| compound | symmetry | case | functional | computed E$_P$ at the smallest direct gap [eV] |
|---|---|---|---|---|
| CdAlSbS | R3m, No. 160 | - | r²SCAN | 0.82 |
| TiPo$_3$O$_8$ | Ia$\bar{3}$, No. 206 | gap: HSE06, wavelength: 589, thickness: 500 | r²SCAN | 1.17 |
| Mg$_2$AsI$_6$Br | P$\bar{3}$, No. 147 | - | r²SCAN | 0.00 |
| NbCoSn | F-43m | - | r²SCAN | 0.28 |